Within PBEsol, Sc2SnSiO7 (Cm, no. 8) is found to have a lowest Γ-point phonon frequency excluding acoustic modes (imaginary reported as negative) of 79.85 cm-1, a mean high-frequency relative permittivity of 3.780 and a n_avg (long-wavelength limit, mean over directions) of 1.944.
Within r2SCAN+rVV10, CsInSnBr4 (I4mm, no. 107) is found to have an n-type DOS effective mass of 1.0 m₀, a Nc at 300 K of 2.6e+19 cm^-3, an energy separation between the two lowest conduction bands of 0.00 eV, an effective hole mass of 0.17 m₀, a density-of-states mass md* for holes of 0.61 m₀ and an effective density of states in the valence band at 300 K of 1.2e+19 cm^-3.
RhCu7 (Fm-3m, no. 225) was studied in PBEsol+DMFT, where its maximum dynamically screened moment of a d shell in the paramagnetic state equals 0.082 Bohr magnetons, its maximum short-time (τ = 0) d-shell moment equals 1.105 Bohr magnetons and its effective mass enhancement equals 1.047.
Within r2SCAN+rVV10 with HSE06 band edges, the Br_Te defect in BaTe3 (P-421m, no. 113) (Wyckoff 4e, fractional coordinates (0.2, 0.7, 0.5), defect formation energy minimized over allowed chemical potentials) is found to have a ΔEf(q = +1) with the Fermi energy at the VBM of 0.12 eV, a ΔEf(q = 0) with the Fermi energy at the VBM of 1.00 eV and a ΔEf(q = -1) with the Fermi energy at the VBM of 2.03 eV.